First-principles data

HSE06 predicts that Ca2B2S5 (space group C2/c) has a total spin moment of 0.00 μB per formula unit.